According to r2SCAN+rVV10, Mg2HfBr6 in P3m1 has a cell volume V of 228.1 Å³, a number of formula units Z of 1 and a volume per atom of 25.34 Å³.